Simulation summary

Calculations on monoclinic ordered TlBr0.6I0.4 (C2/m) with r²SCAN yield an average distance d_avg from Tl to the 6 nearest atoms of 3.440 Å.